DFT results

| Formula | Symmetry | Functional | Result |
|---|---|---|---|
| orthorhombic IrPtGe2 | #31 | DFT (PBEsol) | unit-cell volume (8 atoms) 125.7 Å³ |
| monoclinic TiTaO3N | #4 | r2SCAN meta-GGA | unit-cell volume 122.4 Å³; number of formula units Z 2; volume per atom 10.20 Å³ |
| D03-ordered CrFe3 | - | MEAM (force field) | unit-cell volume (Z = 4) 188.7 Å³ |
| Cd3HgSTe3 | P3m1 | PET-MAD-S 1.6 (machine-learned potential) | unit-cell volume 261.6 Å³; number of atoms in the cell 8 |
| monoclinic Ba2MgCdAu4Zn4 | #12 | r2SCAN+rVV10 | unit-cell volume 532.9 Å³; number of formula units Z 2 |
| CuVF4 | P1 | r2SCAN+U | unit-cell volume (Z = 13) 978.1 Å³ |
| tetragonal CaZr2Pt3 | #123 | DFT (PBEsol) | unit-cell volume (Z = 1) 117.6 Å³ |
| orthorhombic TiTaAl4 | #38 | DFT (PBE) | unit-cell volume (12 atoms) 192.7 Å³ |
| tetragonal Ir4Co | #87 | SCAN+rVV10 | unit-cell volume (Z = 2) 130.3 Å³; volume per atom 13.03 Å³ |
| rhombohedral Sr2CuAl | #160 | r2SCAN+rVV10 | unit-cell volume (hexagonal axes, 12 atoms) 407.5 Å³ |
| Ca4La2Sb3O2 | I4/mmm | r2SCAN+rVV10 | unit-cell volume 568.0 Å³; number of atoms in the cell 22; volume per atom 25.82 Å³ |
| tetragonal Ti5Al11 | #99 | r2SCAN meta-GGA | unit-cell volume (16 atoms) 250.7 Å³ |
| monoclinic Zn2AsBr | #3 | SevenNet-l3i5 (machine-learned potential) | unit-cell volume 299.3 Å³; number of atoms in the cell 12 |
| hexagonal ZrPdAl | #189 | r2SCAN meta-GGA | unit-cell volume (Z = 3) 159.3 Å³ |
| Na2AgP | Cmcm | DFT (PBEsol) | unit-cell volume 339.3 Å³; number of atoms in the cell 16; volume per atom 21.21 Å³ |
| orthorhombic Zn5SSe3Te | #44 | Stillinger-Weber (force field) | unit-cell volume (20 atoms) 469.1 Å³; volume per atom 23.45 Å³ |
| ilmenite-type NiMnO3 | R-3 | DFT (PBE) | unit-cell volume (hexagonal axes) 283.5 Å³; number of formula units Z 6 |
| cubic Ba2CoNbO6 | #225 | r2SCAN meta-GGA | unit-cell volume 503.0 Å³; number of formula units Z 4; volume per atom 12.58 Å³ |
| orthorhombic Rh5Ni | #65 | DFT-LDA | unit-cell volume (12 atoms) 154.2 Å³ |
| tetragonal GdAgOTe | #129 | HSE06 hybrid DFT | unit-cell volume (8 atoms) 166.7 Å³; volume per atom 20.84 Å³ |
| Hf3GeO8 | Pmm2 | MACE-MPA-0 (machine-learned potential) | unit-cell volume 133.7 Å³; number of formula units Z 1 |
| triclinic Zn2SnSiSb3P | #1 | PET-MAD-S 1.6 (machine-learned potential) | unit-cell volume (8 atoms) 215.7 Å³ |
| rhombohedral Ga10Se13 | #146 | r2SCAN+rVV10 | unit-cell volume (hexagonal axes, Z = 6) 3758 Å³ |
| hexagonal WMo2Se4Te2 | #187 | r2SCAN+D3(BJ) | unit-cell volume (9 atoms) 204.1 Å³ |